compound, space group, functional, result
SrPd2Zn4, "P4_2/mnm, No. 136", r2SCAN, cell volume V (14 atoms) 246.4 Å³
AgMg2AlS4, "Cmmm, No. 65", r2SCAN+rVV10, cell volume V (16 atoms) 277.0 Å³
YSn2Ge, "P4/mmm, No. 123", r2SCAN, cell volume V 95.68 Å³; number of formula units Z 1
RuMnCoSi, "F-43m, No. 216", PBE, cell volume V (16 atoms) 195.5 Å³
TlHS, "Cmc2_1, No. 36", vdW-DF-cx, cell volume V (12 atoms) 254.9 Å³
Li4HgGeO4, "C2/m, No. 12", MACE-MPA-0 (machine-learned potential), cell volume V (20 atoms) 228.9 Å³
La6Zn4O13, "Cm, No. 8", r2SCANh, cell volume V 650.4 Å³; number of formula units Z 2
LiAgVO4, "I2_12_12_1, No. 24", r2SCAN, cell volume V (Z = 4) 323.1 Å³